First-principles data

| compound | symmetry | functional | L* value | a* (CIELAB colour) | b* coordinate in CIELAB colour space | CIELAB chroma |
|---|---|---|---|---|---|---|
| YNi5P2 | Immm | r2SCAN | 76 | 1 | 8 | 8 |
| Y2InPb3 | Cmmm | r2SCAN | 82 | 1 | 0.00 | 1 |